DFT results

## ordered Hg0.2Zn0.8Te (Imm2, #44)
r²SCAN results
remark: without LO-TO splitting
maximum zone-center phonon frequency (no LO-TO splitting): 185 cm-1

## Al2SiTe (I-42d, #122), Te_Si, at the allowed chemical potentials that minimize its formation energy
r2SCAN+rVV10 with HSE06 band edges results
remark: further charges may be stable
defect formation enthalpy with the Fermi energy at midgap: 0.61 eV

## Ta6W5Ga (Immm)
r²SCAN results
plasma frequency ωp: 4.37 eV
Fermi-surface rms average of vF: 4.49 ×10⁵ m/s
bulk resistivity × electron mean free path: 12.3 ×10⁻¹⁶ Ω m²
smallest intraband plasma frequency: 4.10 eV
maximum plasma frequency: 4.67 eV
ρλ along the most favorable axis: 10.5 ×10⁻¹⁶ Ω m²

## CaFe2Al9 (P6/mmm)
r²SCAN results
MFA critical temperature Tc: 275 K
bandwidth of spin-wave excitations: 292 meV

## CrY2N (R-3m, #166), +3% (0001) biaxial strain
r²SCAN results
remark: doubtful
energy relative to the unstrained structure: 19.98 meV/atom

## zincblende beryllium telluride, light: sun, lifetime: 1, gap: HSE06, bands: semilocal
HSE06, with r2SCAN's spin-orbit correction results
calculated band gap Eg in the photovoltaic cell: 2.24 eV
observed: band gap 2.8 eV

## Ti4SiB7 (Pmmm, #47)
GGA-PBEsol results
crystallographic density Dx: 4.53 g/cm^3
formation energy with respect to competing phases: 31 meV/atom
density of states at the Fermi energy: 0.16 per eV per atom

## CdAg2SiSe3S (Cm, #8), p-type conduction
HSE06 + SOC results
Seebeck coefficient (1e+18 cm⁻³ doping, 600 K): 644 μV/K
Seebeck coefficient (1e+19 cm⁻³ doping, 600 K): 447 μV/K
Seebeck coefficient (1e+20 cm⁻³ doping, 600 K): 258 μV/K
Seebeck coefficient (1e+21 cm⁻³ doping, 600 K): 109 μV/K

## InZnEu (Imm2, #44)
SevenNet-0 (machine-learned potential) results
volume: 25.6 Å3/atom

## PtSrBaO3 (C2/m, #12)
HSE06 results
calculated direct band gap: 2.16 eV
calculated band gap with SOC: 2.01 eV
calculated direct band gap with SOC: 2.01 eV

## P63/mmc PdTe(10-10) on P63/mmc WSe2(0001)
r2SCAN+rVV10 results
remark: this method failed a lab check: work of separation
work of separation W_sep: 0.31 J m⁻²

## PtTiSSe3 (P3m1, #156), in the ZrPtSSe3 lattice
r2SCAN+D3(BJ) results
lowest zone-center optical phonon frequency (negative if imaginary): 23.13 cm-1

## Au2BaSi (P63/mmc, #194)
MACE-MPA-0 (machine-learned potential) results
bulk elastic modulus: 51 GPa

## a-Zr0.54Ta0.27Ti0.19O2.135
r2SCAN+rVV10 results
remark: a learned potential made the glass; this method failed its lab check; its conductivities tend to be low
κAF at 100 K: 0.431 W/m-K
κAF at 150 K: 0.611 W/m-K
κAF at 200 K: 0.744 W/m-K
κAF at 250 K: 0.841 W/m-K
κAF at 400 K: 0.998 W/m-K
κAF at 500 K: 1.05 W/m-K

## AgPd2Ca2 (101) surface (Immm, #71), Ag termination above Ca and, on the other side, Ca termination above 2 Pd
r²SCAN results
average surface energy: 0.99 J m⁻²
mean direction-averaged surface stress (tensile positive): 1.3 N/m

## dihafnium silicide (Fddd, #70)
r²SCAN results
formation enthalpy: -0.77 eV/atom
observed: Hf2Si (I4/mcm): formation enthalpy -190 kJ/mol (298 K)

## L12 NbRh3(100)/α-Mg3Sb2(0001)
r2SCAN+rVV10 results
smallest cross-interface atomic separation: 2.54 Å
interface dipole: 2.02 eV

## AgBaAsO4 (Cmcm, #63)
PET-OMat-S (machine-learned potential) results
lowest zone-center optical phonon frequency (negative if imaginary): 19.54 cm-1

## ordered In0.5Ga0.5Sn3 (P4/mmm, #123)
r²SCAN results
formation enthalpy: 0.21 eV/atom

## ordered BaSe1.5S0.5 (P1, #1)
r2SCAN+rVV10 shifted to the HSE06 gap results
n(589 nm, E ⊥ ab): 2.25
index of refraction at 589 nm along a principal axis tilted 21° from a: 2.47
real part of the refractive index at 589 nm with the electric field 6° off the b axis: 3.91

## Sn2CuLi2 (I41/amd, #141)
r2SCAN+rVV10 results
a* − b*: 13

## RbPrCr2O8 (P-3m1)
HSE06 results
remark: 4f levels left out
calculated direct band gap: 4.10 eV

## Hf2Ba3O5S2 (I4/mmm, #139)
r2SCAN + SOC results
magnitude of the valence-band spin splitting: 0.00 meV
valence-band spin-splitting coefficient α: 0.00 eV Å
SOC-induced conduction-band spin splitting: 0.00 meV
coefficient α of the linear-in-k spin splitting in the conduction band: 0.00 eV Å

## PdMgSrGe2 (I-4m2, #119)
r²SCAN results
Sr-site Vzz: 1.61 ×10²¹ V/m²
EFG asymmetry parameter η at the Sr site: 0.00
Sr NQCC (absolute value): 11.9 MHz
highest NQR transition frequency for Sr: 1.98 MHz
Mg-site Vzz: -0.26 ×10²¹ V/m²
EFG asymmetry parameter η at the Mg site: 0.00